r2SCAN meta-GGA predicts that AgRu(SO₄)₂ (space group C2/m, no. 12) has a vibrational entropy (50 K) of 29 J/(mol K), a vibrational entropy (100 K) of 76 J/(mol K), a vibrational entropy (200 K) of 161 J/(mol K), a vibrational entropy (298 K) of 232 J/(mol K), a vibrational entropy (600 K) of 392 J/(mol K) and a vibrational entropy (1000 K) of 532 J/(mol K).
r2SCAN meta-GGA gives HfMnSi (space group Pnma, no. 62) a vibrational entropy (50 K) of 5.4 J/(mol K), a vibrational entropy (100 K) of 22.5 J/(mol K), a vibrational entropy (200 K) of 56.1 J/(mol K), a vibrational entropy (298 K) of 81.3 J/(mol K), a vibrational entropy (600 K) of 130.5 J/(mol K) and a vibrational entropy (1000 K) of 168.0 J/(mol K).